Calculated properties

Mo2NbSi6 [C222]
functional: r²SCAN
average DOS within approximately ±0.2 eV of the Fermi level: 0.265 states/eV per atom

Ga2LaPdRh [P4/nmm], (100) facet, 4.3 Å slab
functional: r²SCAN
average DOS within approximately ±0.2 eV of the Fermi level: 0.411 states/eV per atom